Calculated properties

## tetragonal AsSeU in No. 129
N12 results
computed band gap: 0.00 eV
experiment: band gap = 0 eV (PbFCl type, metallic, no gap)

## VSi2 in Fddd, -1.5% biaxial strain in the (100) plane, other dimensions held
hybrid DFT (HSE06) results
computed band gap: 0.00 eV
experiment: unstrained VSi2 (P6222): band gap = 0 eV (a metal, no gap)